{"formula": "tetragonal Ag4CuGaAs", "sg": "P4/mmm, #123", "case": "cell parameters taken from Pd4CuGaAs", "xc": "HISS+SOC", "N(E) within ~0.2 eV of E_F [states/eV per atom]": 0.233}
{"formula": "tetragonal Mg2CdZn2S5", "sg": "I-4m2, #119", "case": "conduction electrons", "xc": "r2SCAN + spin-orbit coupling", "absolute Seebeck coefficient S(T = 600 K) at doping level N = 1e+18 cm⁻³ [μV K⁻¹]": -397, "absolute Seebeck coefficient S(T = 600 K) at doping level N = 1e+19 cm⁻³ [μV K⁻¹]": -208, "absolute Seebeck coefficient S(T = 600 K) at doping level N = 1e+20 cm⁻³ [μV K⁻¹]": -67}
{"formula": "TiNbInC", "sg": "P-6m2", "xc": "DFT (r2SCAN)", "N(E_F) [per eV per atom]": 0.34}
{"formula": "monoclinic Ba2AuIn3", "sg": "Cm, #8", "case": "under an applied pressure of 8 GPa", "xc": "PET-OMat-S (machine-learned potential)", "lowest optical phonon frequency at Γ (imaginary shown as negative) [1/cm]": 56.15}
{"formula": "hexagonal KPbP", "sg": "P63mc, #186", "xc": "r2SCAN+rVV10", "K 3p PDOS per atom integrated over occupied states": 6.0, "centroid of the occupied K 3p PDOS (E_VBM = 0) [eV]": -14.68, "Pb 6s PDOS per atom integrated over occupied states": 1.7, "centroid of the occupied Pb 6s PDOS (E_VBM = 0) [eV]": -8.14, "Pb 6p PDOS per atom integrated over occupied states": 2.3, "P 3p PDOS per atom integrated over occupied states": 3.9}
{"formula": "rhombohedral KPF6", "sg": "R-3, #148", "xc": "DFT (r2SCAN)", "hull distance [meV per atom]": 0.0, "cohesive energy [eV per atom]": 4.21, "density [g/cm^3]": 2.95, "experiment": "KPF6 (phase not stated): density 2.591 g/cm³"}
{"formula": "orthorhombic TiSiO4", "sg": "Cmmm, #65", "xc": "WC", "calculated E_g [eV]": 1.08}
{"formula": "Mg2Cu3Si", "sg": "P63/mmc", "case": "dilute Ti solute", "xc": "DFT (r2SCAN)", "remark": "it replaces Mg; with a chemical potential of -0.55 eV for the replaced atom", "E_sol relative to the pure solute element [eV]": -0.63}
{"formula": "tetragonal KBi4F13", "sg": "I-4, #82", "case": "point defect Mg_Bi", "xc": "r2SCAN with HSE06 band edges", "remark": "further charges may be stable", "ZPL energy for electron capture by the 0 charge state [eV]": 5.03, "d_FC (electron capture, initial charge state 0) [eV]": 2.82, "mean energy of the phonons coupled to electron capture by a center of charge 0 [meV]": 43, "Huang–Rhys factor (lower bound) for electron capture in the 0 charge state": 65.5, "classical NMP barrier (e⁻ capture, initial charge state 0) [eV]": 0.44, "peak photon energy emitted if electron capture by the 0 charge state is radiative [eV]": 2.22}
{"formula": "C9H12ClN3O4", "sg": "P-1", "xc": "r2SCAN+rVV10", "formation energy [eV per atom]": -0.34}
{"formula": "rhombohedral AuGaS2", "sg": "R-3m, #166", "xc": "DFT (r2SCAN)", "Au–S nearest-neighbor distance [Å]": 2.29, "Ga–S nearest-neighbor distance [Å]": 2.45}
{"formula": "PaRh3H", "sg": "Pm-3m", "xc": "DFT (r2SCAN)", "formation energy [eV per atom]": -0.76}
{"formula": "tetragonal ScCrRh2", "sg": "P4/mmm, #123", "xc": "DFT (r2SCAN)", "ε_2^inter(0.5 eV)": 102, "ε_2^inter(0.75 eV)": 62, "ε_2^inter(1 eV)": 48, "ε_2^inter(1.25 eV)": 26, "ε_2^inter(1.5 eV)": 20, "ε_2^inter(2 eV)": 22}
{"formula": "triclinic SrSbS2F", "sg": "P-1, #2", "xc": "r2SCAN+rVV10 shifted to the HSE06 gap", "calculated onset energy in excess of the band gap E_g [eV]": 0.26, "energy at which direct absorption first reaches 10 per micrometre [eV]": 2.46, "589 nm absorption coefficient due to k-conserving transitions [per μm]": 0.20, "ideal solar cell efficiency for a 0.5 μm thick absorber with direct absorption only [%]": 16.4}
{"formula": "hexagonal ScFe6Si6", "sg": "P6/mmm, #191", "xc": "DFT (r2SCAN)", "calculated E_g [eV]": 0.00}
{"formula": "orthorhombic CsErHgS3", "sg": "Cmcm, #63", "xc": "r2SCAN+rVV10", "remark": "4f levels left out", "hull distance [meV per atom]": 16, "density [g/cm^3]": 5.98, "formation energy with SOC [eV per atom]": -1.528}
{"formula": "monoclinic Y2OS2", "sg": "P21/c, #14", "case": "point defect V_Y, crystallographic site 4e, x/a = 0.08, y/b = 0.14, z/c = 0.32", "xc": "r2SCAN with HSE06 band edges", "remark": "further charges may be stable", "FWHM at 300 K of the luminescence from electron capture by a centre of charge -2 [eV]": 0.46}
{"formula": "GeO2(10-10) [P3121] on InGaN2(010) [Pmc21] [wurtzite (10-10)]", "xc": "r2SCAN+rVV10 with HSE06 band edges", "VBO (GeO2 − InGaN2) [eV]": -2.39, "CBO (GeO2 − InGaN2) [eV]": 1.44}
{"formula": "monoclinic CsLiPuCl5", "sg": "C2/c, #15", "xc": "hybrid DFT (HSE06)", "calculated E_g [eV]": 3.44}
{"formula": "monoclinic Li3Al2GaO6", "sg": "Cm, #8", "xc": "DFT-PBEsol", "effective mass of electrons [mₑ]": 0.38}
{"formula": "P-3m1 SnS2(0001) on Fm-3m Cs2ZrCl6(111)", "xc": "r2SCAN+rVV10", "W_sep [J m-2]": 0.244, "d_min (film–substrate) [Å]": 3.74, "dipole potential step across the interface [eV]": 0.136}
{"formula": "MgBr6", "sg": "P-1", "xc": "r2SCAN+rVV10 shifted to the HSE06 gap", "calculated onset energy in excess of the band gap E_g [eV]": 0.12, "energy at which direct absorption first reaches 10 per micrometre [eV]": 2.92, "589 nm absorption coefficient due to k-conserving transitions [per μm]": 0.00, "ideal solar cell efficiency for a 0.5 μm thick absorber with direct absorption only [%]": 9.4}
{"formula": "ordered zincblende SiGe", "case": "bromine diffusing interstitially, q=-1", "xc": "hybrid DFT (HSE06)", "remark": "not checked against measurements", "energy barrier for migration in three dimensions [eV]": 1.40}
{"formula": "orthorhombic Rb4Cd2PbSn", "sg": "Amm2, #38", "xc": "DFT (r2SCAN)", "Cd–Sn nearest-neighbor distance [Å]": 2.79, "Cd–Pb nearest-neighbor distance [Å]": 2.84, "shortest Rb–Rb distance [Å]": 3.90, "Rb–Sn nearest-neighbor distance [Å]": 3.90}